crystal & symmetry & functional & remark & result \\
\hline
Rb$_{2}$NaSmCl$_{6}$ & Fm$\bar{3}$m, #225 & SCAN+rVV10 & - & volume of the conventional unit cell (40 atoms) 1190 Å³; volume per atom 29.76 Å³ \\
ZnPtO$_{2}$ & P$\bar{6}$m2, #187 & r2SCAN & - & volume of the conventional unit cell (4 atoms) 45.20 Å³ \\
SrNbO2 & I4/mmm & r2SCAN & - & volume of the conventional unit cell 2424 Å³; number of formula units Z 40 \\
Cu2ZnSnSe4 & I-42m & AM05 & - & volume of the conventional unit cell (Z = 2) 365.4 Å³ \\
C$_{2}$H$_{4}$N$_{2}$O$_{2}$ & P2$_{1}$/c, #14 & MACE-MPA-0+D3(BJ) (machine-learned potential) & - & volume of the conventional unit cell 196.1 Å³; number of formula units Z 2; volume per atom 9.804 Å³ \\
Nb$_{2}$O$_{5}$ & P2/m, #10 & PBE & - & volume of the conventional unit cell 98.32 Å³; number of formula units Z 1 \\
CaU$_{2}$WO$_{10}$ & P1, #1 & r2SCAN & - & volume of the conventional unit cell 202.9 Å³; number of atoms in the cell 14; volume per atom 14.49 Å³ \\
La$_{2}$Rh$_{3}$IrSb$_{4}$ & P$\bar{4}$m2, #115 & r2SCAN & - & volume of the conventional unit cell (10 atoms) 217.8 Å³ \\
C$_{6}$H$_{18}$Si$_{2}$Po & C2/c, #15 & rVV10 & - & volume of the conventional unit cell 1177 Å³; number of formula units Z 4 \\
TaIrO$_{4}$ & Pmn2$_{1}$, #31 & PBEsol & - & volume of the conventional unit cell 135.0 Å³; number of atoms in the cell 12 \\
fcc Cu & - & GFN1-xTB (tight binding) & - & volume of the conventional unit cell 55.90 Å³; number of atoms in the cell 4; volume per atom 13.97 Å³ \\
Rb$_{2}$KAu$_{3}$Bi$_{2}$ & R$\bar{3}$m, #166 & r2SCAN & - & volume of the conventional unit cell (hexagonal axes) 811.6 Å³; number of atoms in the cell 24; volume per atom 33.82 Å³ \\
Na2SiO3 & Cmc21 & BLYP & - & volume of the conventional unit cell (Z = 4) 323.8 Å³ \\
Al$_{2}$Cr$_{2}$Se$_{5}$ & P6$_{3}$/mmc, #194 & r2SCAN+rVV10 & - & volume of the conventional unit cell (Z = 2) 404.6 Å³ \\
HgSe & Pmmn, #59 & PET-OMat-S (machine-learned potential) & - & volume of the conventional unit cell 405.7 Å³; number of atoms in the cell 12 \\
L10 FeNi & - & MACE-MPA-0 (machine-learned potential) & - & volume of the conventional unit cell 22.77 Å³; number of atoms in the cell 2; volume per atom 11.38 Å³ \\
YPtBi & F-43m & r2SCAN & - & volume of the conventional unit cell 301.3 Å³; number of formula units Z 4 \\
Mo6RuAlC4 & P-6m2 & PET-MAD-S 1.6 (machine-learned potential) & - & volume of the conventional unit cell (12 atoms) 145.7 Å³; volume per atom 12.14 Å³ \\
Pt2Cu2Ga & R-3m & r2SCAN & - & volume of the conventional unit cell (hexagonal axes, 15 atoms) 208.0 Å³ \\
C$_{10}$H$_{12}$O$_{8}$ & P$\bar{1}$, #2 & r2SCAN+rVV10 & - & volume of the conventional unit cell 277.2 Å³; number of atoms in the cell 30 \\
Ti$_{5}$B$_{3}$Si$_{2}$ & C2/m, #12 & PBEsol & - & volume of the conventional unit cell 262.0 Å³; number of formula units Z 2 \\
AgPa(BO3)2 & R-3 & r2SCAN & - & volume of the conventional unit cell (hexagonal axes, Z = 3) 378.3 Å³ \\
FeRu2B3 & R32 & PBEsol & - & volume of the conventional unit cell (hexagonal axes) 168.0 Å³; number of formula units Z 3 \\
MgCaZn$_{3}$Te$_{5}$ & Imm2, #44 & r2SCAN & - & volume of the conventional unit cell 646.3 Å³; number of formula units Z 2 \\
Ti2Ge & I4/mcm & vdW-DF2 & - & volume of the conventional unit cell 206.9 Å³; number of formula units Z 4 \\
Mg2NiAu & Fm-3m & vdW-DF2 & - & volume of the conventional unit cell 270.5 Å³; number of atoms in the cell 16 \\
In5GaSe3S3 & P3m1 & HSE06+D3(BJ) & - & volume of the conventional unit cell (Z = 1) 311.1 Å³ \\
ordered Ta$_{0.5}$Nb$_{0.5}$P & Imm2, #44 & PBE & - & volume of the conventional unit cell (8 atoms) 127.7 Å³ \\
half-Heusler HoPtSb & - & r2SCAN+rVV10 & - & volume of the conventional unit cell 277.3 Å³; number of formula units Z 4; volume per atom 23.11 Å³ \\
Nb$_{2}$Se$_{3}$ & P2$_{1}$/m, #11 & PBE & - & volume of the conventional unit cell (Z = 2) 206.0 Å³ \\
Ru$_{2}$CuAl$_{3}$ & Amm2, #38 & PET-OMat-S (machine-learned potential) & doubtful: it relaxed to a cell whose proportions differ from the given one's by over 8% & volume of the conventional unit cell (12 atoms) 165.9 Å³ \\
SrAuSb & P63/mmc & r2SCAN & - & volume of the conventional unit cell (6 atoms) 169.6 Å³ \\